## Au2Ag [P6_3/mmc, No. 194]
GGA-PBEsol results
cell volume V (6 atoms): 102.8 Å³
volume per atom: 17.13 Å³